We ran HSE06 with spin–orbit coupling on p-type carriers in rhombohedral Ba₃Mo₂O₉ (barium molybdenum oxide) (space group R3̄c) (remark: The holes are so heavy that they may hop rather than move in bands, which the calculation assumes) and found that its Seebeck coefficient at 600 K (doping 1e+18 per cm³) is 764 μV/K, its Seebeck coefficient at 600 K (doping 1e+19 per cm³) is 565 μV/K, its Seebeck coefficient at 600 K (doping 1e+20 per cm³) is 367 μV/K and its Seebeck coefficient at 600 K (doping 1e+21 per cm³) is 170 μV/K.
We ran r2SCAN+rVV10 with HSE06 band edges on hexagonal MoSe₂(0001) on cubic CsAu(110), coincidence cell 2 and found that its valence offset (film less substrate) is -1.13 eV and its conduction offset (film less substrate) is -0.795 eV.
When Si with an amorphous Ba₀.₇Zr₀.₃O₁.₃ overlayer is calculated with r2SCAN meta-GGA (remark: a learned potential made the glass; this method failed its lab check), the insulator density is 5.016 g/cm³ and the insulator's optical permittivity is 3.474.
When 155Gd Mössbauer spectroscopy of rhombohedral GdSc(BO₃)₂ (space group R3̄) is calculated with r2SCAN meta-GGA, the isomer shift against a source in SmPd3 (Gd) is 0.52 mm/s, the quadrupole coupling (Gd) is -4.48 mm/s, the field gradient Vzz (Gd) is -10.2 ×10²¹ V/m² and the field gradient's asymmetry (Gd) is 0.00.
When YMo16O44 (space group P1) is calculated with r2SCAN+U (remark: not an altermagnet), the spin polarisation of a current along its best direction is 0.00 %, the largest altermagnetic splitting is 0.00 eV and the mean altermagnetic splitting is 0.000 eV.
When Na2AcNpO6 (space group P21/c) is calculated with r2SCAN meta-GGA, the field gradient Vzz (Np) is 12.2 ×10²¹ V/m² and the field gradient's asymmetry (Np) is 0.63.
We ran r2SCAN+rVV10 on Rb3Bi5Cu2S10 (space group Pnnm) and found that its energy above hull is 1 meV/atom, its cohesive energy is 3.43 eV/atom, its density is 5.56 g/cm³ and its formation energy with spin-orbit coupling is -0.633 eV/atom.
When tetragonal Mg₂GdAu intermetallic (space group I4/mmm) is calculated with HSEsol, the volume is 20.4 Å³ per atom.
We ran r2SCAN0 on monoclinic SrCa₄CdSe₆ (strontium calcium cadmium selenide) (space group C2/m) (-2.4% (010) biaxial strain) and found that its calculated smallest direct gap is 3.966 eV.
When YPt₂ on top of c-BN(110) is calculated with r2SCAN meta-GGA, the interface energy is 3.53 J/m².
When monoclinic Ho₂Mo₂C₃ (holmium molybdenum carbide) (space group C2/m) is calculated with r2SCAN with spin–orbit coupling (remark: The undoped crystal's own electrons and holes change the coefficient by 10 μV/K or more up to 10²¹ per cm³ at 300 K, up to 10²¹ at 600 K and up to 10²¹ at 900 K, and the second set's often at heavier doping and lower temperature too. Those values, of which some even have their sign reversed, hang on the overlap, and on giving electrons and holes the same relaxation time. r2SCAN can close a real gap), the undoped Seebeck coefficient (best conducting, 300 K) is -2 μV/K, the undoped Seebeck coefficient (best conducting, 600 K) is -2 μV/K, the undoped Seebeck coefficient (best conducting, 900 K) is -1 μV/K, the undoped Seebeck coefficient (second, 300 K) is -12 μV/K, the undoped Seebeck coefficient (second, 600 K) is -18 μV/K and the undoped Seebeck coefficient (second, 900 K) is -19 μV/K.
When α-Ti₃SiC₂ is calculated with MS2, the formation energy is -0.87 eV per atom.
We ran r2SCAN meta-GGA on tetragonal Rh₅Pt₃ intermetallic (space group P4/mmm) and found that its nearest neighbours (Rh–Rh) is 2.65 Å and its nearest neighbours (Pt–Pt) is 2.72 Å.
When a crystalline MoZr/amorphous HfO₂ stack, with 7 O/nm² at the interface is calculated with r2SCAN with HSE06 band edges (remark: a learned potential made the glass; doubtful), the hole barrier is 4.488 eV.
When Ag2HgSnSTe3 (space group Cm) (at 6 GPa) is calculated with HSE06 hybrid DFT, the volume is 27.5 Å³ per atom.
We ran r2SCAN+rVV10 with HSE06 band edges on a vacant C site (Va_C) in monoclinic C₉H₆CrO₃ (space group P2₁/m) (defect at 4f (0.11, 0.12, 0.74), referenced to the host's decomposition phases) (remark: further charges may be stable) and found that its formation energy with Fermi level at valence band top (charge 0) is 0.83 eV.